First-principles data

Within DFT-r2SCAN, Zn5Ag4Hf (P4/mmm, #123) is found to have an absorption cross section per particle volume (C_abs/V) for a small sphere immersed in water, 400 to 700 nm of 23 μm²/μm³ and an absorption cross section per particle volume (C_abs/V) for a small sphere immersed in water, 700 to 1350 nm of 2.0 μm²/μm³.
Within r2SCAN+rVV10, Bi2RhCa2 (C2/m, #12) is found to have an absorption cross section per particle volume (C_abs/V) for a small sphere immersed in water, 400 to 700 nm of 17 μm²/μm³ and an absorption cross section per particle volume (C_abs/V) for a small sphere immersed in water, 700 to 1350 nm of 9.4 μm²/μm³.
PtTi3O (I4/mcm, #140) was studied in DFT-r2SCAN, where its absorption cross section per particle volume (C_abs/V) for a small sphere immersed in water, 400 to 700 nm equals 15 μm²/μm³ and its absorption cross section per particle volume (C_abs/V) for a small sphere immersed in water, 700 to 1350 nm equals 4.6 μm²/μm³.
Within DFT-r2SCAN, Ag2PdLa5 (Pbam, #55) is found to have an absorption cross section per particle volume (C_abs/V) for a small sphere immersed in water, 400 to 700 nm of 23 μm²/μm³ and an absorption cross section per particle volume (C_abs/V) for a small sphere immersed in water, 700 to 1350 nm of 4.8 μm²/μm³.
Ga2Pt3 (P6_3/mmc, #194) was studied in DFT-r2SCAN, where its absorption cross section per particle volume (C_abs/V) for a small sphere immersed in water, 400 to 700 nm equals 11 μm²/μm³ and its absorption cross section per particle volume (C_abs/V) for a small sphere immersed in water, 700 to 1350 nm equals 4.9 μm²/μm³.
Within DFT-r2SCAN, L12 Al3Pu is found to have an absorption cross section per particle volume (C_abs/V) for a small sphere immersed in water, 400 to 700 nm of 12 μm²/μm³ and an absorption cross section per particle volume (C_abs/V) for a small sphere immersed in water, 700 to 1350 nm of 4.0 μm²/μm³.
Within DFT-r2SCAN, Mn2NbZr (P4/mmm, #123) is found to have an absorption cross section per particle volume (C_abs/V) for a small sphere immersed in water, 400 to 700 nm of 15 μm²/μm³ and an absorption cross section per particle volume (C_abs/V) for a small sphere immersed in water, 700 to 1350 nm of 5.9 μm²/μm³.
BiAg2BaAs (P4/nmm, #129) was studied in r2SCAN+rVV10, where its absorption cross section per particle volume (C_abs/V) for a small sphere immersed in water, 400 to 700 nm equals 13 μm²/μm³ and its absorption cross section per particle volume (C_abs/V) for a small sphere immersed in water, 700 to 1350 nm equals 11 μm²/μm³.
Within DFT-r2SCAN, SnNi2Ho6 (Immm, #71) is found to have an absorption cross section per particle volume (C_abs/V) for a small sphere immersed in water, 400 to 700 nm of 18 μm²/μm³ and an absorption cross section per particle volume (C_abs/V) for a small sphere immersed in water, 700 to 1350 nm of 5.7 μm²/μm³.